Computed values

PBEsol+DMFT run on HfTi4Se10 (P-3m1) finished: electronic heat capacity coefficient γ = 6.96 mJ/(mol K²)
DFT (r2SCAN) run on Fe2Ru2Ir5 (C2/m, monoclinic) finished: energy above hull = 85 meV/atom, cohesive energy = 6.42 eV/atom, states at Fermi level = 0.75 per eV per atom, unenhanced Sommerfeld coefficient = 16.02 mJ/(mol K²), density = 17.26 g/cm³, formation energy with spin-orbit coupling = -0.036 eV/atom
DFT (r2SCAN) run on Ag2Au2Al (Cmc21, orthorhombic) finished: energy above hull = 65 meV/atom, cohesive energy = 3.38 eV/atom, states at Fermi level = 0.28 per eV per atom, unenhanced Sommerfeld coefficient = 3.35 mJ/(mol K²), density = 12.19 g/cm³, formation energy with spin-orbit coupling = -0.149 eV/atom
DFT (r2SCAN) run on Sc8Si3Te4Se (R-3m, rhombohedral) finished: energy above hull = 7 meV/atom, cohesive energy = 4.85 eV/atom, states at Fermi level = 0.33 per eV per atom, unenhanced Sommerfeld coefficient = 12.3 mJ/(mol K²), density = 4.65 g/cm³, formation energy with spin-orbit coupling = -1.233 eV/atom